Simulation summary

We ran r2SCAN+U on MnGaRhO6 (P4_2nm, no. 102) and found that its unit cell volume is 178.4 Å³ and its number of formula units Z is 2. We ran r²SCAN on ZrFeCo (Imma, no. 74) and found that its unit cell volume (Z = 4) is 173.4 Å³. When Ca2Pd6B (Fm-3m, no. 225) is calculated with PBEsol, the unit cell volume (Z = 4) is 558.0 Å³ and the volume per atom is 15.50 Å³. When CsCl-type LiAu is calculated with RPBE, the unit cell volume is 32.14 Å³ and the number of atoms in the cell is 2. When Cr2CoGa2 (I4/mmm) is calculated with BEEF-vdW, the unit cell volume (Z = 2) is 127.3 Å³ and the volume per atom is 12.73 Å³. We ran PBEsol on Ti3Mn2Pd (P4/mmm, no. 123) and found that its unit cell volume (Z = 1) is 80.93 Å³. When Mg2Ir5GaB2 (P4/mbm, no. 127) is calculated with r²SCAN, the unit cell volume (Z = 2) is 258.4 Å³. We ran MS-B86bl on Ni7GeAs2 (I4/mmm, no. 139) and found that its unit cell volume (Z = 2) is 245.8 Å³.